First-principles data

Calculations on Pa₂GeO₆ (No. 2) with r²SCAN+rVV10 yield a V/N of 14 Å3/atom.